Compound	Symmetry	Case	Theory	Result	experiment
TbO(OH) (terbium oxyhydroxide)	P21/m, #11	-	r²SCAN+rVV10	density 7.19 g/cm³; energy above competing phases -28 meV/atom	density = 6980 kg/m³ (monoclinic)
LiAsF6 (lithium hexafluoroarsenate)	R-3, #148	-	r²SCAN	density 3.53 g/cm³; energy above competing phases -133 meV/atom; cohesive energy 3.80 eV/atom	-
Tl2PtC4N4	P-1, #2	-	r²SCAN	density 5.69 g/cm³; cohesive energy 5.26 eV/atom	Tl2PtC4N4 (phase not stated): density = 5.44 g/cm³ (single crystal, X-ray density from cell volume, orthorhombic, X-ray diffraction)
SiTeS	Cc, #9	-	r²SCAN+rVV10	density 3.73 g/cm³; energy above competing phases 48 meV/atom; cohesive energy 3.84 eV/atom	-
ScTl3F6	Fm-3m, #225	-	r²SCAN	density 6.57 g/cm³; energy above competing phases 45 meV/atom; cohesive energy 4.38 eV/atom	-
YCaCsCl6	F-43m, #216	-	PBE	density 2.51 g/cm³; energy above competing phases 28 meV/atom; cohesive energy 4.04 eV/atom	-
YAs2O4I	Amm2, #38	-	r²SCAN+rVV10	density 5.22 g/cm³; cohesive energy 4.88 eV/atom	-
Y2CoN3	Immm	-	r²SCAN	density 6.18 g/cm³; energy above competing phases 49 meV/atom; cohesive energy 5.81 eV/atom; states at Fermi level 0.16 per eV per atom	-
Ge2S3Br2	P-3, #147	-	r²SCAN+D4	density 3.23 g/cm³; energy above competing phases 0 meV/atom	Ge2S3Br2 (triclinic, P-1): density = 3.36 g/cm³ (calculated from X-ray cell)
NaAuF4 (sodium tetrafluoroaurate)	I4/mcm, #140	-	r²SCAN	density 5.98 g/cm³; energy above competing phases -98 meV/atom; cohesive energy 3.25 eV/atom	density = 5.88 g/cm³ (KBrF4 type, powder, X-ray density)
BaSc(BO3)(CO3)	P21/m	-	r²SCAN	density 4.18 g/cm³; cohesive energy 6.52 eV/atom	-
PtSmSb	P63mc, #186	-	r²SCAN	density 10.98 g/cm³; energy above competing phases 81 meV/atom; states at Fermi level 0.24 per eV per atom	-
CsGaSbBr7	Cm	-	r²SCAN+rVV10	density 4.19 g/cm³; energy above competing phases 22 meV/atom; cohesive energy 2.79 eV/atom	-
tavorite-type Li2VPO4F	-	-	r²SCAN+U	density 3.06 g/cm³; energy above competing phases 61 meV/atom	-
RbFeF4 (rubidium tetrafluoroferrate(III))	I-42m, #121	-	r²SCAN+U	density 2.97 g/cm³; energy above competing phases 140 meV/atom	-
Fe2Zr3H9	P2/m, #10	-	r²SCAN	density 5.73 g/cm³; cohesive energy 3.70 eV/atom; states at Fermi level 0.181 per eV per atom	-
FeLiF6	R-3, #148	-	r²SCAN+U	density 3.26 g/cm³; energy above competing phases -45 meV/atom	-
PdK2C2	P-3m1, #164	-	r²SCAN+rVV10	density 2.97 g/cm³; energy above competing phases -14 meV/atom; cohesive energy 4.38 eV/atom	-
InCdPdCe	F-43m, #216	-	PBE	density 8.73 g/cm³; energy above competing phases 102 meV/atom; cohesive energy 3.24 eV/atom; states at Fermi level 1.57 per eV per atom	-
Ir2SrGeAs	P4/nmm, #129	-	r²SCAN	density 10.54 g/cm³; energy above competing phases 38 meV/atom; cohesive energy 5.23 eV/atom; states at Fermi level 0.36 per eV per atom	-
Ru3Zr3As2Te	P-62m, #189	-	r²SCAN	density 9.14 g/cm³; cohesive energy 5.69 eV/atom; states at Fermi level 0.338 per eV per atom	-
PtBiBr	P4/nmm, #129	-	r²SCAN+rVV10	density 10.65 g/cm³; energy above competing phases 74 meV/atom; cohesive energy 3.79 eV/atom; states at Fermi level 0.33 per eV per atom	-
Ca2EuSiO5	P4mm	-	r²SCAN	density 5.28 g/cm³; energy above competing phases 154 meV/atom; cohesive energy 5.91 eV/atom	-
ThRu2	Fd-3m	no spin	r²SCAN+rVV10	density 13.11 g/cm³; cohesive energy 6.88 eV/atom; states at Fermi level 1.313 per eV per atom	-
Hg2CaF6	I4/mmm, #139	-	r²SCAN+rVV10	density 7.42 g/cm³; cohesive energy 3.53 eV/atom	-
HfBr3 (hafnium tribromide)	P63/mcm, #193	-	r²SCAN+rVV10	density 5.82 g/cm³; energy above competing phases 8 meV/atom	-
RbTlBr3	P4mm	-	r²SCAN+rVV10	density 4.71 g/cm³; energy above competing phases 68 meV/atom; cohesive energy 2.71 eV/atom; states at Fermi level 0.22 per eV per atom	-
Ga	Cmce	+1% uniaxial strain along [100]	PBEsol	density 6.037 g/cm³; mean distance to the nearest neighbour 2.483 Å; shortest distance from Ga to its first shell of neighbours 2.483 Å; longest distance from Ga to its first shell of neighbours 2.796 Å; mean transverse strain -0.268 %	unstrained Ga (Cmce): density = 5.9 g/cm³ (298 K, rounded value)
TlSbSe2	P63mc, #186	-	r²SCAN+rVV10	density 7.07 g/cm³; energy above competing phases 15 meV/atom; cohesive energy 3.01 eV/atom	-
rhombohedral calcium uranate	-	-	r²SCAN	density 7.44 g/cm³; energy above competing phases -127 meV/atom; cohesive energy 6.63 eV/atom	density = 7.45 g/cm³
ordered Na2.5Li0.5Bi	P-6m2, #187	-	r²SCAN+rVV10	density 3.91 g/cm³; energy above competing phases 12 meV/atom; cohesive energy 2.06 eV/atom	-
Al2GaScO6	R-3, #148	-	r²SCAN	density 4.60 g/cm³; energy above competing phases 49 meV/atom; cohesive energy 6.20 eV/atom	-